DFT results

We ran HSE06 on ZnMg2SeS2 (space group Cmc21) and found that its minimum vertical separation between the two lowest conduction bands near the CBM (HSE06, up to 5 eV) is 1.10 eV.